Calculated properties

| crystal | space group | case | method | remark | grain-interior phonon thermal conductivity parallel to a at 100 nm grain size [W/(m·K)] | lattice thermal conductivity along the b axis within a single 100 nm grain [W/(m·K)] | phonon thermal conductivity in the c direction inside one 100 nm grain [W/(m·K)] |
|---|---|---|---|---|---|---|---|
| GeSe2Sr | No. 26 | temperature: 600 K | r2SCAN+rVV10 | - | 1.4 | 1.1 | 0.71 |
| AlInO5Sr2 | No. 36 | temperature: 300 K | r²SCAN | - | 6.4 | 1.7 | 2.3 |
| Ba3GaN3 | P63/m | at 600 K | r²SCAN | - | 0.87 | 0.87 | 1.4 |
| CdCu2SSe3Sn | No. 8 | temperature: 300 K | r²SCAN | - | 2.2 | 2.1 | 1.9 |
| OTi3 | No. 149 | temperature: 600 K | r²SCAN | metallic, and in good metals electrons carry most of the heat; the lattice part leaves out scattering by electrons, so may be too high | 5.7 | 5.7 | 6.1 |
| InO4Ru | No. 13 | temperature: 300 K | r²SCAN | - | 7.6 | 6.5 | 9.7 |
| indium oxyhydroxide | No. 31 | temperature: 300 K | r²SCAN | - | 13 | 7.0 | 8.9 |
| Ca3MnO4 | C2/m | at 300 K | r2SCAN+U | - | 3.7 | 4.8 | 3.7 |
| BiCa2O6Sc | No. 14 | temperature: 300 K | r²SCAN | - | 2.9 | 2.8 | 3.0 |
| bismuth triborate | No. 29 | temperature: 300 K | r²SCAN | - | 2.6 | 4.1 | 5.6 |
| double perovskite Lu2MnNiO6 | - | temperature: 300 K | r2SCAN+U | - | 4.0 | 4.0 | 3.7 |
| Y2MnO4(AsO4) | I-4m2 | at 600 K | r2SCAN+U | - | 3.5 | 3.5 | 5.4 |
| Ca2CuCoN2 | Pmmm | at 600 K | r²SCAN | - | 12 | 7.6 | 2.2 |
| Ag2Ga2GeO6 | C2/m | at 300 K | r²SCAN | - | 9.8 | 9.6 | 9.7 |
| Ba4SrTe5 | R-3m | at 600 K | r2SCAN+rVV10 | - | 2.3 | 2.3 | 2.2 |
| GdS2 | P21/c | at 600 K | r²SCAN | - | 1.1 | 1.3 | 1.3 |